| Crystal | Symmetry | System | Functional | Remark | Result |
|---|---|---|---|---|---|
| AlICl₄ | C2/c, No. 15 | - | rev-vdW-DF2 | - | enthalpy of formation -1.19 eV/atom |
| LiAlSeS | Cc | - | HSE | - | theoretical E_gap 4.19 eV |
| La2VTcO6 | R-3 | - | r2SCAN+U | - | maximum local magnetic moment 1.91 μB; spontaneous magnetization 0.00 T; lowest energy among non-FM spin configurations, referenced to FM -210 meV per magnetic atom |
| LuLaO₃ | Pnma, No. 62 | temperature: 300 | Boltzmann equation in PET-OMat, on a structure that the potential relaxed and DFT didn't | - | average κL at room temperature (MLIP, BTE) 2.95 W/m·K; BTE-calculated κ_latt in the direction of easiest heat flow at room temperature (ML interatomic potential) 3.29 W/m·K; min. principal κL (300 K, BTE, MLIP) 2.53 W/m·K; ratio of κL along the most conductive direction to that along the least conductive at room temperature (Boltzmann transport, ML interatomic potential) 1.30; orientation-averaged phonon thermal conductivity at room temperature excluding phonon-isotope scattering (BTE with MLIP force constants) 2.95 W/m·K; MLIP-BTE average phonon linewidth normalized by frequency at room temperature 4.1 % |
| ordered Ta₀.₅Nb₀.₅W | F-43m, No. 216 | - | PBE+SOC | - | mean atomic volume 16.9 A^3/atom |
| IrLaS₃ | Cmcm, No. 63 | - | r²SCAN | - | magnetic moment 0.00 Bohr magnetons per atom |
| NaGa2H7 | P21 | - | r²SCAN | - | bulk modulus 6 GPa |
| FeIr7 | P4/mmm | - | r²SCAN | - | calculated density 20.84 g/cm³; energy above the convex hull of competing phases 37 meV atom⁻¹; atomisation energy per atom 6.85 eV/atom; N(EF) 0.81 per eV per atom |
| AlN | - | (0001) biaxial strain, ε∥ = +2%, ε⊥ = 0 | r²SCAN | - | electron band mass 0.30 m₀ |
| ordered GeS₀.₅Se₀.₅ | P2₁/m, No. 11 | two-dimensional (2D) nanosheet, 1L | rev-vdW-DF2 | - | cleaving energy 0.50 J/m2 |
| WAlCN | P3m1, No. 156 | - | LAK | - | mean atomic volume 12.0 A^3/atom |
| SrLi₄Se₂I₂ | P4/mmm, No. 123 | - | PET-OMat-S (machine-learned potential) | - | enthalpy of formation -1.37 eV/atom |
| PdCaBr₆ | R-3, No. 148 | - | r²SCAN | - | principal component of the electric field gradient at the bromine nucleus 55.25 10²¹ V/m²; bromine quadrupole asymmetry parameter 0.26; ⁷⁹Br NQR frequency 208.5 MHz; CQ(⁷⁹Br) 412.4 MHz |
| Ca₅Tl₄Cs₆Br₂₀ | P1, No. 1 | - | r2SCAN+rVV10 | - | enthalpy of formation -1.90 eV/atom |
| Cu3Au-type Pt₃Sc | - | +4.5% strain along the [001] axis, no transverse cell relaxation | PET-MAD-S 1.6 (machine-learned potential) | - | lowest optical phonon frequency at Γ (imaginary shown as negative) 98.72 cm-1 |
| MgLi₂GeS₄ | I-4, No. 82 | - | r²SCAN | - | calculated density 2.37 g/cm³; atomisation energy per atom 3.77 eV/atom |
| SnIrMg | F-43m, No. 216 | - | GGA-PBEsol | - | mean atomic volume 20.1 A^3/atom |
| MnPoBr₆ | P-31c, No. 163 | - | r2SCAN+U+rVV10 | - | calculated density 4.85 g/cm³; energy above the convex hull of competing phases -10 meV atom⁻¹ |
| Sn₂MgF₆ | P2₁/c, No. 14 | - | r²SCAN | - | calculated density 3.97 g/cm³; energy above the convex hull of competing phases 21 meV atom⁻¹; atomisation energy per atom 4.36 eV/atom |
| Pb₂Li₂Te₃ | P-3m1, No. 164 | - | r²SCAN | - | mean atomic volume 30.3 A^3/atom |
| Sc₂O₂ICl | P4mm, No. 99 | - | HSE | - | theoretical E_gap 3.08 eV |
| Cr3Si-type SnMo₃ | - | - | r²SCAN | - | calculated density 10.22 g/cm³; energy above the convex hull of competing phases 55 meV atom⁻¹; atomisation energy per atom 4.98 eV/atom; N(EF) 0.55 per eV per atom |
| Hg₈Sb₃O₄F₁₅ | P-1, No. 2 | - | r²SCAN | - | enthalpy of formation -1.67 eV/atom |
| Tl₃Sb₂O₄F | Cm, No. 8 | - | HSE | - | theoretical E_gap 1.96 eV |
| KIF₆ | R-3, No. 148 | - | r2SCAN+rVV10 | - | calculated density 3.91 g/cm³; energy above the convex hull of competing phases 20 meV atom⁻¹; atomisation energy per atom 3.03 eV/atom |
| KTi4O8 | I4/m | - | r²SCAN | - | theoretical E_gap 0.00 eV |
| La₂OC₂N₄ | Pm, No. 6 | - | r²SCAN | - | mean atomic volume 14.8 A^3/atom |
| PbY | I4₁/amd, No. 141 | - | the RPA on formation and cohesion (on PBEsol's orbitals) | - | RPA energy of formation ΔEf -0.63 eV/atom; RPA cohesive energy 4.05 eV/atom |
| CoO₂H | Pna2₁, No. 33 | nonmagnetic calculation | r2SCAN+rVV10 | - | enthalpy of formation -1.28 eV/atom |
| TiAgCuW | P4mm | - | GGA-PBEsol | without LO-TO splitting | ω_max(Γ) 252 cm-1 |
| Cu₅NaS₃ | P6₃22, No. 182 | - | r2SCAN+rVV10 | - | calculated density 5.13 g/cm³; energy above the convex hull of competing phases -7 meV atom⁻¹; atomisation energy per atom 3.88 eV/atom; N(EF) 0.06 per eV per atom |
| Bi₂AuPd | P-3m1, No. 164 | - | r²SCAN | - | calculated density 12.34 g/cm³; energy above the convex hull of competing phases -19 meV atom⁻¹; N(EF) 0.40 per eV per atom |